compound	symmetry	theory	energy above the hull (EAH) [meV atom⁻¹]	cohesive energy (E_coh) [eV per atom]	total density of states (TDOS) at EF [per eV per atom]	unenhanced Sommerfeld coefficient γ [mJ/(mol K²)]	volumetric mass density [g/cm^3]
BaAg6P2	No. 123	r2SCAN	59	3.17	0.24	5.04	7.72